{"compound": "Rh", "method": "DFT (PBE)", "conventional cell volume (4 atoms) [Å³]": 56.25}
{"compound": "Mg5Si", "space_group": "P21/m", "method": "DFT (r2SCAN)", "conventional cell volume (24 atoms) [Å³]": 533.0, "volume per atom [Å³]": 22.21}
{"compound": "α-Zn2V2O7", "method": "SevenNet-0 (machine-learned potential)", "cell volume (Z = 4) [Å³]": 620.4, "volume per atom [Å³]": 14.10}
{"compound": "Bi2MoO6", "space_group": "Pca21", "method": "r2SCAN+U", "unit-cell volume (36 atoms) [Å³]": 501.8, "volume per atom [Å³]": 13.94}
{"compound": "LiInS2", "space_group": "P-4m2", "method": "PET-OMat-S (machine-learned potential)", "unit cell volume [Å³]": 92.80, "number of formula units Z": 1}
{"compound": "NbNi7", "space_group": "Fm-3m", "method": "PET-OMat-S (machine-learned potential)", "cell volume V (Z = 4) [Å³]": 371.5}
{"compound": "Rb2PtCl4", "space_group": "P4/mmm", "method": "DFT (PBE)", "unit cell volume [Å³]": 242.6, "number of atoms in the cell": 7, "volume per atom [Å³]": 34.65}
{"compound": "Hf5Si3", "space_group": "P63/mcm", "method": "DFT (r2SCAN)", "cell volume (Z = 2) [Å³]": 293.4}
{"compound": "LiCaUF8", "space_group": "I-4", "method": "r2SCAN+U", "volume of the conventional unit cell [Å³]": 298.3, "number of atoms in the cell": 22}
{"compound": "GaInO3", "space_group": "R32", "method": "DFT (r2SCAN)", "cell volume V (hexagonal axes) [Å³]": 336.5, "number of formula units Z": 6}
{"compound": "hcp Co", "space_group": "P63/mmc", "method": "MEAM (force field)", "unit-cell volume (2 atoms) [Å³]": 22.10}
{"compound": "Cu2HgSnSeTe3", "space_group": "Ama2", "method": "DFT (PBEsol)", "unit cell volume (32 atoms) [Å³]": 902.2}
{"compound": "Si5GeP8", "space_group": "R-3m", "method": "hybrid DFT (HSE06)", "volume of the conventional unit cell (hexagonal axes, 42 atoms) [Å³]": 723.8, "volume per atom [Å³]": 17.23}
{"compound": "Ca4BiSeSI", "space_group": "I-4m2", "method": "PET-OMAD-S (machine-learned potential)", "unit cell volume (Z = 2) [Å³]": 455.9}
{"compound": "Rh2ZnCoBi8", "space_group": "I4/mmm", "method": "hybrid DFT (HSE06)", "cell volume [Å³]": 598.4, "number of formula units Z": 2}
{"compound": "γ-VH2", "space_group": "Fm-3m", "method": "DFT (r2SCAN)", "cell volume [Å³]": 73.56, "number of atoms in the cell": 12}
{"compound": "N2O3", "space_group": "P212121", "method": "HSE06+D3", "unit cell volume [Å³]": 302.6, "number of formula units Z": 4}
{"compound": "Ra2CeOsO6", "space_group": "Fm-3m", "method": "DFT (r2SCAN)", "conventional cell volume [Å³]": 623.2, "number of formula units Z": 4}
{"compound": "AgInS2", "space_group": "R-3m", "method": "DFT (PBE)", "volume of the unit cell (hexagonal axes, Z = 3) [Å³]": 244.1}
{"compound": "In2SnI4", "space_group": "C2/m", "method": "MACE-MPA-0 (machine-learned potential)", "unit cell volume (14 atoms) [Å³]": 651.9}
{"compound": "Hf5FeZn4", "space_group": "P4/mmm", "method": "DFT (r2SCAN)", "unit cell volume [Å³]": 173.1, "number of formula units Z": 1}
{"compound": "RuCuAl", "space_group": "P4/nmm", "method": "MS-B86bl", "unit cell volume (Z = 2) [Å³]": 77.01}
{"compound": "Sr2HfZrN4", "space_group": "C2/m", "method": "SevenNet-l3i5 (machine-learned potential)", "conventional cell volume [Å³]": 234.2, "number of atoms in the cell": 16}
{"compound": "YNi10Si2", "space_group": "P4/nmm", "method": "DFT (r2SCAN)", "unit cell volume (Z = 2) [Å³]": 304.5, "volume per atom [Å³]": 11.71}